## ZnAl2Se4 (I-4), Li on Zn's site, in the growth that favours it most
r2SCAN with HSE06 band edges results
remark: further charges may be stable
formation energy at the VBM for charge state 0: 0.88 eV
formation energy at the VBM for charge state -1: 1.64 eV

## wurtzite indium antimonide, indium self-interstitial (In_i), in the growth regime where the defect forms most readily
r2SCAN+rVV10 with HSE06 band edges results
remark: further charges may be stable
formation energy at the VBM for charge state +1: 0.69 eV
formation energy at the VBM for charge state 0: 1.05 eV